Q: What does DFT (r2SCAN) give for BaHfTe3 (space group R-3c)?
A: The computed band gap is 0.33 eV.

Q: What does DFT (r2SCAN) give for Cd4BeTe5 (space group I-4)?
A: The computed band gap is 1.57 eV.

Q: What does hybrid DFT (HSE06) give for tetragonal YZn2Ga2 (space group I4/mmm) (under 4.5 GPa pressure)?
A: The computed band gap is 0.00 eV.

Q: What does r2SCAN+rVV10 give for trigonal cobalt metaphosphate (space group P-31m) (remark: not the ground state)?
A: The computed band gap is 1.61 eV.

Task: estimate the r2SCAN+rVV10 result for cubic CsPb2F6 (space group Fm-3m).
Answer: computed band gap 0.00 eV

Q: What does hybrid DFT (HSE06) give for monoclinic Ru2Sb3As (space group Pm)?
A: The computed band gap is 0.42 eV.

Task: estimate the TASK result for tetragonal Ga3BN2P2 (space group P-4m2) (using the Al3BN2P2 cell parameters).
Answer: computed band gap 1.06 eV

Q: What does B3LYP give for CuMgAlSe3 (space group Cm) (on the lattice of CuCdAlSe3)?
A: The computed band gap is 2.16 eV.

Q: What does hybrid DFT (HSE06) give for lanarkite-type Pb2O(SeO4)?
A: The computed band gap is 3.67 eV.

Task: estimate the r2SCAN+D4 result for monoclinic Ca4Si2Se7S (space group Pm) (-0.8% isotropic strain within the (100) plane).
Answer: computed band gap 2.83 eV

Q: What does hybrid DFT (HSE06) give for tetragonal Pb2OF2 (space group P4_2/nmc)?
A: The computed band gap is 3.97 eV.

Task: estimate the r2SCAN+rVV10 result for triclinic C12H10Cl2N2O2 (space group P-1).
Answer: computed band gap 3.45 eV